Computed values

formula & space group & system & theory & remark & result \\
\hline
NiSi$_2$(111)/RuSb$_2$(010) & - & - & r²SCAN+rVV10 & - & shortest distance across 2.50 Å; interface dipole 0.0250 eV \\
HfTi$_4$S$_8$ & R$\bar{3}$m, rhombohedral & - & HSE & - & sizes of the largest moments within atomic spheres (Ti) 0.63 μB \\
SrSb$_2$F$_{12}$ & P$\bar{1}$, triclinic & - & r²SCAN+rVV10 & - & rms displacement at 298 K (F, a) 0.134 Å; rms displacement at 298 K (F, b) 0.133 Å; rms displacement at 298 K (F, c) 0.136 Å \\
Ra$_2$MgCl$_6$ & P2$_1$/c, monoclinic & - & r²SCAN+rVV10 & - & mean on site force constant (Ra) 55 N/m; mean on site force constant (Mg) 116 N/m; mean on site force constant (Cl) 60 N/m \\
CrFeP & Pnma, orthorhombic & - & PBEsol+DMFT at 600 K with a fixed double counting & - & magnetic ions' share of the states at the poorer edge of the gap by DMFT, taken as 0 if there is no gap or a wide band sets it 0.00 % \\
beta-U$_2$N$_3$ & - & - & PBEsol+SOC & - & density of states within about 0.4 eV of the Fermi level 1.296 states/eV per atom; largest spin moment on one atom 1.188 μB; largest orbital moment on one atom, in size 1.212 μB \\
Ba$_4$MgSi$_2$N$_6$ & Fddd, orthorhombic & potassium incorporated on the barium sublattice, on the 16g position, fractional coordinates 0.12, 0.12, 0.47 & r²SCAN with HSE06 band edges & further charges may be stable & unpaired electrons (charge 0) 1; unpaired electrons (charge -1) 0.00 \\
C$_{20}$H$_8$CoN$_6$S$_8$ & P$\bar{1}$, triclinic & - & r²SCAN+rVV10 shifted to the HSE06 gap & - & calculated onset above band gap 0.05 eV; onset of direct absorption at 10 per μm 1.26 eV; direct absorption at 589 nm 2.0 per μm \\
BaSrCaZn & P4mm, tetragonal & - & r²SCAN & - & electrons per atom (filled shells, Ba 5p) 6.0; band centre from the Fermi level (filled shells, Ba 5p) -14.55 eV; electrons per atom (filled shells, Zn 3d) 10; band centre from the Fermi level (filled shells, Zn 3d) -7.11 eV \\
a-Al$_2$O$_3$-SiO$_2$-TiO$_2$ (33.8 mol% SiO$_2$ and 12.3 mol% TiO$_2$, balance Al$_2$O$_3$) & - & - & r²SCAN+rVV10 & a learned potential made the glass & electronic dielectric constant 2.86; static dielectric constant 8.82 \\
BeSiSb$_2$ & I$\bar{4}$2d, tetragonal & electrons as charge carriers & HSE06 + spin-orbit coupling & - & highest power factor over relaxation time (with a coefficient of at least 100 microvolt per K, 300 K) 5.0 ×10¹⁰ W/(m K² s); highest power factor over relaxation time (with a coefficient of at least 100 microvolt per K, 600 K) 21 ×10¹⁰ W/(m K² s) \\
HfCoCuSn & F$\bar{4}$3m, cubic & - & r²SCAN & - & mean Bader basin volume (Hf) 13.7 Å³; mean Bader basin volume (Co) 15.3 Å³; mean Bader basin volume (Cu) 13.6 Å³; mean Bader basin volume (Sn) 19.0 Å³ \\
TaMo$_8$ & I4/mmm, tetragonal & - & r²SCAN & - & states at Fermi level with spin-orbit coupling 0.44 per eV per atom \\
ThSc$_3$Zr$_6$Pt$_7$Au$_3$Pb$_7$Sn$_3$ & R3m, rhombohedral & - & r²SCAN+rVV10 & - & formation energy -0.88 eV per atom \\
Ti$_8$CrSb$_2$ & Immm, orthorhombic & - & r²SCAN & - & states at the Fermi level per eV per atom of its element (Ti 3d) 0.76; states at the Fermi level per eV per atom of its element (Cr 3d) 0.38; states at the Fermi level per eV per atom of its element (Sb 5s) 0.008; states at the Fermi level per eV per atom of its element (Sb 5p) 0.083 \\
Pb$_{10}$O$_4$(BO$_3$)$_3$I$_3$ & Cc, monoclinic & - & r²SCAN shifted to the HSE06 gap & - & onset of direct absorption at 1 per μm 3.63 eV; calculated onset above band gap 0.33 eV; onset of direct absorption at 10 per μm 4.02 eV; direct absorption at 589 nm 0.00 per μm; efficiency of an ideal solar cell 0.5 μm thick by direct absorption 0.9 % \\